DFT results

Ta2Li (P21/m), at 15 GPa by DFT-r2SCAN -> density of states N(E) averaged over approximately EF ± 0.2 eV 0.768 states/eV per atom
YCuAg (C2/m) by DFT-r2SCAN -> zz component of the Y electric-field-gradient tensor in its principal axis system -1.86 ×10²¹ V/m², Y quadrupolar asymmetry parameter ηQ 0.99, zz component of the Cu electric-field-gradient tensor in its principal axis system 5.54 ×10²¹ V/m², Cu quadrupolar asymmetry parameter ηQ 0.80, absolute value of eQV_zz/h at the copper nucleus 29.4 MHz, highest ν_NQR(Cu) 16.2 MHz
AlCrGeO6 (P42nm), at 600 K by r2SCAN+U -> frequency below which phonons contribute 50% of κL in 100 nm grains 131 1/cm, frequency below which phonons contribute 90% of κL in 100 nm grains 356 1/cm
La2YRh (Pnma) by DFT-r2SCAN -> zz component of the La electric-field-gradient tensor in its principal axis system -5.21 ×10²¹ V/m², La quadrupolar asymmetry parameter ηQ 0.75, absolute value of eQV_zz/h at the lanthanum nucleus 26.0 MHz, highest ν_NQR(La) 5.22 MHz, zz component of the Y electric-field-gradient tensor in its principal axis system -7.57 ×10²¹ V/m², Y quadrupolar asymmetry parameter ηQ 0.20
Li2FeO3 (C2/m) by r2SCAN+U -> number of electrons in occupied 3d states per Fe atom 5.6, centre of gravity of the occupied Fe 3d states with respect to the top of the valence band -5.56 eV, number of electrons in occupied 2p states per O atom 5.1, centre of gravity of the occupied O 2p states with respect to the top of the valence band -2.66 eV
MgIn2Ga9 (P4/mmm) by DFT-r2SCAN -> ρ × λ (worst axis) 11.3 ×10⁻¹⁶ Ω m²
ScAgZn2 (Fm-3m) by DFT (LDA) -> elastic stiffness constant C44 94.10 GPa, Hill-averaged Poisson ratio 0.320, longitudinal wave velocity of the polycrystalline aggregate 4.808 km/s, polycrystalline shear wave velocity 2.476 km/s, θD from the mean sound velocity 333.4 K
Zr2Ag (I4/mmm) by revTPSS -> formation enthalpy -0.11 eV/atom
Ag2HgGeTe2S2 (C2), vacant Ge site (VGe) by r2SCAN+rVV10 with HSE06 band edges -> number of unpaired electrons (q = +2) 0.00, number of unpaired electrons (q = 0) 0.00, number of unpaired electrons (q = -1) 1
Sr2AgAu6Si (C2/m) by DFT-r2SCAN -> mean atoms-in-molecules (AIM) basin volume for Sr 20.1 Å³, mean atoms-in-molecules (AIM) basin volume for Ag 21.1 Å³, mean atoms-in-molecules (AIM) basin volume for Au 26.4 Å³, mean atoms-in-molecules (AIM) basin volume for Si 12.6 Å³
FrSbF6 (R-3) by r2SCAN shifted to the HSE06 gap -> ordinary index no at 589 nm (E ⊥ c) 1.46, refractive index at 589 nm for light polarized along c 1.47
La4Rh3 (I-43d), neutral La-on-Rh antisite defect (LaRh), 28-atom cell by DFT-r2SCAN -> density of states N(E) averaged over approximately EF ± 0.4 eV 0.734 states/eV per atom
CaLaGaSi (Amm2) by WC -> theoretical bandgap energy 0.00 eV
SnCd4S2Te3 (I4mm) by PET-OMAD-S (machine-learned potential) -> V/N 25.1 Å³ per atom
ZrSbS4 (C2/m) by r2SCAN+rVV10 -> V/N 23.4 Å³ per atom
Li2GaGeO3N (P21) by DFT-HSE06 -> theoretical bandgap energy 4.70 eV
Zn2CoO4 (P4122) by r2SCAN+U shifted to the HSE06 gap -> theoretical excess of the optical onset over the energy gap 0.18 eV, direct absorption onset at α = 10 μm⁻¹ 2.68 eV, absorption coefficient at 589 nm from direct transitions 0.00 per μm, ideal solar cell efficiency for a 0.5 μm thick absorber with direct absorption only 13.1 %
YOF (P21/c), Zr incorporated on the Y sublattice (ZrY) by r2SCAN with HSE06 band edges -> trap level Et − Ev (+1/0) 5.37 eV, donor ionization energy (+1/0) 1.29 eV, acceptor ionization energy (0/-1) 6.02 eV, trap depth Ec − Et (0/-1) 0.64 eV, trap level Et − Ev (-1/-2) 6.27 eV, trap depth Ec − Et (-1/-2) 0.39 eV
4H-SiC (P63mc), Ga on Si's site next to Ti on Si's site by DFT-r2SCAN -> E_bind ((Ga_Si-Ti_Si) (q = 0) from Ga_Si (q = 0) + Ti_Si (q = 0), positive if bound) 0.02 eV, E_bind ((Ga_Si-Ti_Si) (q = -1) from Ga_Si (q = -1) + Ti_Si (q = 0), positive if bound) 0.06 eV
C17H16ClCuN3O2 (P21) by DFT-HSE06 -> theoretical bandgap energy 2.94 eV
Rh(001) on ScPO4(100) (zircon structure) by r2SCAN+rVV10 (remark: this method failed a lab check: a work of adhesion's change between two substrates) -> ideal work of separation 0.920 J/m^2, work of adhesion Wad (at most 2γ_metal) 0.919 J/m^2, contact angle θ 135 degrees
Mn2ZnIn (P4/mmm) by DFT-r2SCAN -> C11 134 GPa, C12 37.1 GPa, C13 66.8 GPa, C33 106 GPa, C44 65.6 GPa, C66 54.2 GPa
Zr2Ag3In3 (Pmmm) by DFT-r2SCAN -> perceptual lightness L* 72, a* coordinate in CIELAB color space 0.00, yellowness (b*) 0.00, C*ab 1
KH7C3O3 (C2/m) by r2SCAN+rVV10 -> electron effective mass m* 0.96 m_e